When TaVAu$_{6}$ in Cmmm, orthorhombic is calculated with DFT-LDA (remark: another spin order may be lower), the magnetic moment per formula unit is 1.97 μB.
We ran r2SCAN meta-GGA on double perovskite La$_{2}$ZnRhO$_{6}$ (remark: the magnetic order is undecided) and found that its magnetic moment per formula unit is 1.0 μB.
We ran r2SCAN meta-GGA on hexagonal Mn$_{3}$Ge in P6$_{3}$/mmc, hexagonal and found that its magnetic moment per formula unit is 2.6 μB.
When Ag$_{2}$SnF$_{7}$ in C2/c, monoclinic is calculated with r2SCAN+rVV10, the magnetic moment per formula unit is 0.00 μB.
When Ti3Re2AuHg in I4mm is calculated with r2SCAN meta-GGA, the magnetic moment per formula unit is 0.00 μB.
We ran r2SCAN meta-GGA on Ru$_{3}$Pt in P-3m1, trigonal and found that its magnetic moment per formula unit is 0.00 μB.
We ran HSE06 hybrid DFT on NaAcTe$_{2}$ in R-3m, rhombohedral and found that its magnetic moment per formula unit is 0.00 μB.
We ran r2SCAN+U on Zn$_{7}$Fe$_{22}$O$_{40}$ in Cm, monoclinic and found that its magnetic moment per formula unit is 0.00 μB.
When cobalt orthotitanate (Co$_{2}$TiO$_{4}$) in Imma, orthorhombic is calculated with r2SCAN+U, the magnetic moment per formula unit is 0.00 μB.
We ran r2SCAN-L on Ni2NbAl in Fm-3m and found that its magnetic moment per formula unit is 0.00 μB.
When L10-ordered MnGa is calculated with GGA-PBE (remark: other calculations of this phase find no net moment), the magnetic moment per formula unit is 2.54 μB.
We ran rVV10 on Mn$_{2}$CoS$_{5}$O in Cm, monoclinic (remark: another spin order may be lower) and found that its magnetic moment per formula unit is 5.33 μB.
We ran r2SCAN+rVV10 on Li3Ba2As4 in Ibam and found that its magnetic moment per formula unit is 0.00 μB.
We ran GGA-PBE on Ca$_{4}$ScFe in Pnma, orthorhombic (remark: another spin order may be lower) and found that its magnetic moment per formula unit is 0.50 μB.
We ran GGA-PBEsol on ScPtCd in Cmcm, orthorhombic and found that its magnetic moment per formula unit is 0.00 μB.
When LiAuNb$_{2}$O$_{6}$ in R3, rhombohedral is calculated with r2SCAN+rVV10, the magnetic moment per formula unit is 0.00 μB.
We ran r2SCAN meta-GGA on GeTa$_{2}$O$_{6}$ in Pnma, orthorhombic and found that its magnetic moment per formula unit is 0.00 μB.
We ran r2SCAN meta-GGA on RbAgIn2O4 in P-6m2 and found that its magnetic moment per formula unit is 0.00 μB.
When MoBe$_{3}$ in R-3m, rhombohedral is calculated with r2SCAN meta-GGA, the magnetic moment per formula unit is 0.00 μB.
We ran r2SCAN meta-GGA on D03 Fe$_{3}$Ga and found that its magnetic moment per formula unit is 7.65 μB.
When MgPt7Si2 in I4/mmm is calculated with r2SCAN+rVV10, the magnetic moment per formula unit is 0.00 μB.
We ran r2SCAN meta-GGA on ScVB$_{4}$ in Cmmm, orthorhombic and found that its magnetic moment per formula unit is 0.00 μB.
We ran r2SCAN meta-GGA on ZrFe6Ga6 in Immm and found that its magnetic moment per formula unit is 13.93 μB.
We ran r2SCAN meta-GGA on K$_{5}$Sc$_{3}$F$_{14}$ in P4/mnc, tetragonal and found that its magnetic moment per formula unit is 0.00 μB.
We ran DFT-LDA on Mg$_{2}$MnBr$_{6}$ in P-31m, trigonal (remark: other calculations of this phase find no net moment) and found that its magnetic moment per formula unit is 5.00 μB.
We ran GGA-PBEsol on Pb$_{2}$VO$_{4}$ in I4/mmm, tetragonal (remark: other calculations of this phase find no net moment) and found that its magnetic moment per formula unit is 0.95 μB.
We ran AM05 on D022 VNi$_{3}$ in I4/mmm, tetragonal and found that its magnetic moment per formula unit is 0.00 μB.
When MnIrCl$_{6}$ in C2, monoclinic is calculated with HSE06 hybrid DFT, the magnetic moment per formula unit is 4.0 μB.
When ScCrRh$_{4}$Al$_{2}$ in P4/mmm, tetragonal is calculated with r2SCAN meta-GGA, the magnetic moment per formula unit is 0.00 μB.
When Ni$_{3}$CoO$_{7}$ in P-1, triclinic is calculated with r2SCAN meta-GGA, the magnetic moment per formula unit is 1.00 μB.
When C15 ZrMo2 in Fd-3m is calculated with RPBE, the magnetic moment per formula unit is 0.00 μB.
When Na$_{2}$HgSnS$_{4}$ in I-42m, tetragonal is calculated with r2SCAN meta-GGA, the magnetic moment per formula unit is 0.00 μB.